Computed values

formula, symmetry, functional, result
orthorhombic Zr5TaRu6, Immm, r2SCAN, states at Fermi level with spin-orbit coupling 0.40 per eV per atom; cohesive energy with spin-orbit coupling 6.67 eV/atom
rhombohedral ScHf2Rh4Zn, R-3m, r2SCAN, states at Fermi level with spin-orbit coupling 0.59 per eV per atom; cohesive energy with spin-orbit coupling 5.76 eV/atom
La6P3TeSe2, C2/m, r2SCAN+rVV10, states at Fermi level with spin-orbit coupling 0.40 per eV per atom
monoclinic Sc5SbSe5, C2/m, r2SCAN, states at Fermi level with spin-orbit coupling 0.37 per eV per atom
orthorhombic CePaS3, Pnma, r2SCAN, states at Fermi level with spin-orbit coupling 0.61 per eV per atom
orthorhombic NbFeNiIr, Pmmm, r2SCAN, states at Fermi level with spin-orbit coupling 0.40 per eV per atom; cohesive energy with spin-orbit coupling 5.79 eV/atom
tetragonal CoIrAl2, P4/mmm, r2SCAN, states at Fermi level with spin-orbit coupling 0.19 per eV per atom; cohesive energy with spin-orbit coupling 5.33 eV/atom
tetragonal Ag3AlTe4, I-42m, r2SCAN+rVV10, states at Fermi level with spin-orbit coupling 0.56 per eV per atom
monoclinic In2SnBi3, P21/m, r2SCAN+rVV10, states at Fermi level with spin-orbit coupling 0.46 per eV per atom
orthorhombic La3Ru2Sn7, Cmmm, r2SCAN, states at Fermi level with spin-orbit coupling 0.55 per eV per atom
monoclinic Pd4Au3Sn2, C2/m, r2SCAN, states at Fermi level with spin-orbit coupling 0.30 per eV per atom
orthorhombic ZrIrB4, Pbam, r2SCAN, states at Fermi level with spin-orbit coupling 0.30 per eV per atom; cohesive energy with spin-orbit coupling 6.67 eV/atom